{"compound": "Sn2Te5", "space_group": "C2/m", "method": "r2SCAN + spin-orbit coupling", "remark": "The undoped crystal's own electrons and holes change the coefficient by 10 μV/K or more up to 10¹⁸ per cm³ at 300 K, up to 10¹⁹ at 600 K and up to 10¹⁹ at 900 K, and the second set's often at heavier doping and lower temperature too. Those values hang on the gap, and on giving electrons and holes the same relaxation time. r2SCAN usually makes a gap too narrow. HSE06 gives these bands a gap of 0.32 eV", "Seebeck coefficient α without doping (third most conductive axis, T = 300 K) [μV K⁻¹]": -42, "Seebeck coefficient α without doping (third most conductive axis, T = 600 K) [μV K⁻¹]": -37, "Seebeck coefficient α without doping (third most conductive axis, T = 900 K) [μV K⁻¹]": -42}
{"compound": "AsCd2P3Si2", "space_group": "C2, #5", "method": "r2SCAN + spin-orbit coupling", "undoped Seebeck coefficient along the best-conducting direction at 900 K [μV K⁻¹]": -310, "undoped Seebeck coefficient along the second-best conducting direction at 900 K [μV K⁻¹]": -350, "Seebeck coefficient α without doping (third most conductive axis, T = 900 K) [μV K⁻¹]": -206}
{"compound": "ScSiTe3", "space_group": "P-31m, #162", "method": "r2SCAN + spin-orbit coupling", "remark": "The undoped crystal's own electrons and holes change the coefficient by 10 μV/K or more up to 10¹⁸ per cm³ at 600 K and up to 10¹⁹ at 900 K, and the second set's often at heavier doping and lower temperature too. Those values hang on the gap, and on giving electrons and holes the same relaxation time. r2SCAN usually makes a gap too narrow. HSE06 gives these bands a gap of 0.97 eV", "thermoelectric power of the undoped crystal parallel to the a axis at 300 K [μV K⁻¹]": 241, "thermoelectric power of the undoped crystal parallel to the a axis at 600 K [μV K⁻¹]": 84, "thermoelectric power of the undoped crystal parallel to the a axis at 900 K [μV K⁻¹]": 29, "undoped c-axis Seebeck coefficient at 300 K [μV K⁻¹]": 525, "undoped c-axis Seebeck coefficient at 600 K [μV K⁻¹]": 605, "undoped c-axis Seebeck coefficient at 900 K [μV K⁻¹]": 522}
{"compound": "Nb8O14Sr", "space_group": "Pbam, #55", "method": "HSE06 + spin-orbit coupling", "thermoelectric power of the undoped crystal parallel to the a axis at 600 K [μV K⁻¹]": -585, "thermoelectric power of the undoped crystal parallel to the a axis at 900 K [μV K⁻¹]": -410, "intrinsic Seebeck coefficient along the b axis at 600 K [μV K⁻¹]": -162, "intrinsic Seebeck coefficient along the b axis at 900 K [μV K⁻¹]": -136, "undoped c-axis Seebeck coefficient at 600 K [μV K⁻¹]": -737, "undoped c-axis Seebeck coefficient at 900 K [μV K⁻¹]": -533}
{"compound": "Ag9BS6", "space_group": "P1, #1", "method": "r2SCAN + spin-orbit coupling", "remark": "The undoped crystal's own electrons and holes change the coefficient by 10 μV/K or more up to 10¹⁸ per cm³ at 600 K and up to 10¹⁹ at 900 K, and the second set's often at heavier doping and lower temperature too. Those values, of which some even have their sign reversed, hang on the gap, and on giving electrons and holes the same relaxation time. r2SCAN usually makes a gap too narrow. HSE06 gives these bands a gap of 1.17 eV", "undoped Seebeck coefficient along the best-conducting direction at 600 K [μV K⁻¹]": -460, "undoped Seebeck coefficient along the best-conducting direction at 900 K [μV K⁻¹]": -311, "undoped Seebeck coefficient along the second-best conducting direction at 600 K [μV K⁻¹]": -394, "undoped Seebeck coefficient along the second-best conducting direction at 900 K [μV K⁻¹]": -288, "Seebeck coefficient α without doping (third most conductive axis, T = 600 K) [μV K⁻¹]": -450, "Seebeck coefficient α without doping (third most conductive axis, T = 900 K) [μV K⁻¹]": -301}
{"compound": "AsPdY", "space_group": "Pnma, #62", "method": "r2SCAN + spin-orbit coupling", "remark": "The undoped crystal's own electrons and holes change the coefficient by 10 μV/K or more up to 10¹⁹ per cm³ at 300 K, up to 10²⁰ at 600 K and up to 10²⁰ at 900 K, and the second set's often at heavier doping and lower temperature too. Those values, of which some even have their sign reversed, hang on the gap, and on giving electrons and holes the same relaxation time. r2SCAN can close a real gap. HSE06 gives these bands a gap of 0.02 eV", "intrinsic thermopower at 300 K [μV K⁻¹]": 7, "intrinsic thermopower at 600 K [μV K⁻¹]": -9, "intrinsic thermopower at 900 K [μV K⁻¹]": -19}
{"compound": "barium triselenide", "space_group": "P-42_1m, #113", "method": "r2SCAN + spin-orbit coupling", "remark": "The undoped crystal's own electrons and holes change the coefficient by 10 μV/K or more up to 10¹⁸ per cm³ at 900 K, and the second set's often at heavier doping and lower temperature too. Those values hang on the gap, and on giving electrons and holes the same relaxation time. r2SCAN usually makes a gap too narrow. HSE06 gives these bands a gap of 1.85 eV", "intrinsic thermopower at 900 K [μV K⁻¹]": -404}
{"compound": "silver diphosphide", "space_group": "P2_1/c, #14", "method": "r2SCAN + spin-orbit coupling", "remark": "The undoped crystal's own electrons and holes change the coefficient by 10 μV/K or more up to 10¹⁸ per cm³ at 900 K, and the second set's often at heavier doping and lower temperature too. Those values hang on the gap, and on giving electrons and holes the same relaxation time. r2SCAN usually makes a gap too narrow. HSE06 gives these bands a gap of 1.23 eV", "intrinsic thermopower at 600 K [μV K⁻¹]": 86, "intrinsic thermopower at 900 K [μV K⁻¹]": 73}
{"compound": "Ba2CaOSb2Sr", "space_group": "Immm, #71", "method": "HSE06 + spin-orbit coupling", "intrinsic thermopower at 600 K [μV K⁻¹]": -43, "intrinsic thermopower at 900 K [μV K⁻¹]": -47}
{"compound": "Al2GeTe", "space_group": "I-42d, #122", "method": "HSE06 + spin-orbit coupling", "intrinsic thermopower at 900 K [μV K⁻¹]": -131}
{"compound": "As3GeSi2", "space_group": "C2/m, #12", "method": "HSE06 + spin-orbit coupling", "undoped Seebeck coefficient along the best-conducting direction at 900 K [μV K⁻¹]": 142, "undoped Seebeck coefficient along the second-best conducting direction at 600 K [μV K⁻¹]": -298, "undoped Seebeck coefficient along the second-best conducting direction at 900 K [μV K⁻¹]": -210, "Seebeck coefficient α without doping (third most conductive axis, T = 600 K) [μV K⁻¹]": -377, "Seebeck coefficient α without doping (third most conductive axis, T = 900 K) [μV K⁻¹]": -447}
{"compound": "BaFSe2Y", "space_group": "P4/mmm, #123", "method": "r2SCAN + spin-orbit coupling", "intrinsic thermopower at 900 K [μV K⁻¹]": -292}
{"compound": "Ba2SSe3Ti", "space_group": "Immm, #71", "method": "HSE06 + spin-orbit coupling", "intrinsic thermopower at 300 K [μV K⁻¹]": -314, "intrinsic thermopower at 600 K [μV K⁻¹]": -169, "intrinsic thermopower at 900 K [μV K⁻¹]": -120}
{"compound": "AsAuSe", "space_group": "Pca2_1, #29", "method": "HSE06 + spin-orbit coupling", "intrinsic thermopower at 600 K [μV K⁻¹]": -115, "intrinsic thermopower at 900 K [μV K⁻¹]": -73}
{"compound": "copper silver sulfide", "space_group": "Pnma, #62", "method": "r2SCAN + spin-orbit coupling", "remark": "The undoped crystal's own electrons and holes change the coefficient by 10 μV/K or more up to 10¹⁸ per cm³ at 600 K and up to 10¹⁹ at 900 K, and the second set's often at heavier doping and lower temperature too. Those values, of which some even have their sign reversed, hang on the gap, and on giving electrons and holes the same relaxation time. r2SCAN usually makes a gap too narrow", "thermoelectric power of the undoped crystal parallel to the a axis at 300 K [μV K⁻¹]": -986, "thermoelectric power of the undoped crystal parallel to the a axis at 600 K [μV K⁻¹]": -687, "thermoelectric power of the undoped crystal parallel to the a axis at 900 K [μV K⁻¹]": -532, "intrinsic Seebeck coefficient along the b axis at 300 K [μV K⁻¹]": 822, "intrinsic Seebeck coefficient along the b axis at 600 K [μV K⁻¹]": 238, "intrinsic Seebeck coefficient along the b axis at 900 K [μV K⁻¹]": 78}
{"compound": "AgDyTe2", "space_group": "P-42_1m, #113", "method": "HSE06", "intrinsic thermopower at 900 K [μV K⁻¹]": 49}
{"compound": "Mg2HgZn2Se5", "space_group": "I-4m2", "method": "r2SCAN + spin-orbit coupling", "thermoelectric power of the undoped crystal parallel to the a axis at 900 K [μV K⁻¹]": -481, "undoped c-axis Seebeck coefficient at 900 K [μV K⁻¹]": -794}
{"compound": "divanadium pentoxide", "space_group": "C2/m, #12", "method": "r2SCAN + spin-orbit coupling", "undoped Seebeck coefficient along the best-conducting direction at 900 K [μV K⁻¹]": 1099, "undoped Seebeck coefficient along the second-best conducting direction at 900 K [μV K⁻¹]": -1075, "Seebeck coefficient α without doping (third most conductive axis, T = 900 K) [μV K⁻¹]": -317}
{"compound": "WC-type tantalum(III) nitride", "method": "HSE06 + spin-orbit coupling", "thermoelectric power of the undoped crystal parallel to the a axis at 300 K [μV K⁻¹]": -9, "thermoelectric power of the undoped crystal parallel to the a axis at 600 K [μV K⁻¹]": 18, "thermoelectric power of the undoped crystal parallel to the a axis at 900 K [μV K⁻¹]": 41, "undoped c-axis Seebeck coefficient at 300 K [μV K⁻¹]": 24, "undoped c-axis Seebeck coefficient at 600 K [μV K⁻¹]": 54, "undoped c-axis Seebeck coefficient at 900 K [μV K⁻¹]": 72}
{"compound": "AgBHg2Se4", "space_group": "I-4, #82", "method": "r2SCAN + spin-orbit coupling", "remark": "The undoped crystal's own electrons and holes change the coefficient by 10 μV/K or more up to 10¹⁸ per cm³ at 300 K, up to 10¹⁹ at 600 K and up to 10²⁰ at 900 K, and the second set's often at heavier doping and lower temperature too. Those values, of which some even have their sign reversed, hang on the gap, and on giving electrons and holes the same relaxation time. r2SCAN usually makes a gap too narrow. HSE06 gives these bands a gap of 0.59 eV", "intrinsic thermopower at 300 K [μV K⁻¹]": -146, "intrinsic thermopower at 600 K [μV K⁻¹]": -98, "intrinsic thermopower at 900 K [μV K⁻¹]": -83}
{"compound": "GeIrTe", "space_group": "P21/c", "method": "HSE06 + spin-orbit coupling", "intrinsic thermopower at 600 K [μV K⁻¹]": 372, "intrinsic thermopower at 900 K [μV K⁻¹]": 251}
{"compound": "Zr3Pd4Bi2Sb2", "space_group": "I-42m", "method": "r2SCAN + spin-orbit coupling", "remark": "The undoped crystal's own electrons and holes change the coefficient by 10 μV/K or more up to 10¹⁸ per cm³ at 600 K and up to 10¹⁹ at 900 K, and the second set's often at heavier doping and lower temperature too. Those values, of which some even have their sign reversed, hang on the gap, and on giving electrons and holes the same relaxation time. HSE06 gives these bands a gap of 0.58 eV", "intrinsic thermopower at 300 K [μV K⁻¹]": -178, "intrinsic thermopower at 600 K [μV K⁻¹]": -54, "intrinsic thermopower at 900 K [μV K⁻¹]": -53}
{"compound": "HgSe2Zn", "space_group": "Pmn2_1, #31", "method": "r2SCAN + spin-orbit coupling", "remark": "The undoped crystal's own electrons and holes change the coefficient by 10 μV/K or more up to 10¹⁹ per cm³ at 600 K and up to 10¹⁹ at 900 K, and the second set's often at heavier doping and lower temperature too. Those values, of which some even have their sign reversed, hang on the gap, and on giving electrons and holes the same relaxation time. r2SCAN usually makes a gap too narrow", "thermoelectric power of the undoped crystal parallel to the a axis at 600 K [μV K⁻¹]": -124, "thermoelectric power of the undoped crystal parallel to the a axis at 900 K [μV K⁻¹]": -80, "intrinsic Seebeck coefficient along the b axis at 900 K [μV K⁻¹]": -212}
{"compound": "CuS2Y", "space_group": "P2_12_12_1, #19", "method": "r2SCAN + spin-orbit coupling", "remark": "The undoped crystal's own electrons and holes change the coefficient by 10 μV/K or more up to 10¹⁸ per cm³ at 900 K, and the second set's often at heavier doping and lower temperature too. Those values hang on the gap, and on giving electrons and holes the same relaxation time. r2SCAN usually makes a gap too narrow. HSE06 gives these bands a gap of 2.10 eV", "thermoelectric power of the undoped crystal parallel to the a axis at 900 K [μV K⁻¹]": -638, "intrinsic Seebeck coefficient along the b axis at 900 K [μV K⁻¹]": -165, "undoped c-axis Seebeck coefficient at 900 K [μV K⁻¹]": -475}